Computed values

crystal  space group  theory  calculated energy band gap [eV]
C5H9Br4Hg2NO2  P1  HSE06+D3  4.13